At the r2SCAN+U level, monoclinic Fe2V2O5F3 in Pm, monoclinic (remark: the magnetic order is undecided) shows a net magnetic moment of 7.00 μB/formula unit.